Simulation summary

r²SCAN gives Nb6RuIn [Pm-3, no. 200] a temperature coefficient of resistivity at 300 K of 0.37 % per K, a volume resistivity at 77 K of 8.4 μΩ-cm, an electrical resistivity ρ at 300 K of a 8 nm wire oriented along the most favourable of the three axes of 73 μΩ-cm, a current-weighted electron mean free path at 300 K of 2.7 nm, a Drude scattering time τ at 300 K of 6.8 fs and an electronic thermal conductivity κ_e at 300 K estimated using the Wiedemann-Franz law of 13 W/(m K).

r²SCAN predicts that Ta3W [Immm, no. 71] has a temperature coefficient of resistivity at 300 K of 0.36 % per K, a volume resistivity at 77 K of 2.0 μΩ-cm, an electrical resistivity ρ at 300 K of a 8 nm wire oriented along the most favourable of the three axes of 15 μΩ-cm, a current-weighted electron mean free path at 300 K of 6.5 nm, a Drude scattering time τ at 300 K of 8.7 fs and an electronic thermal conductivity κ_e at 300 K estimated using the Wiedemann-Franz law of 61 W/(m K).